Within PBEsol+DMFT at 600 K, tetragonal Li₂LaV₂O₆ in P4/mmm (double counting: following, bands: pbesol, kelvin: 600) is found to have a magnetic-ion contribution to the states at the poorer edge of the DMFT gap (0 if there is no gap or a wide band sets it) of 0.00 %.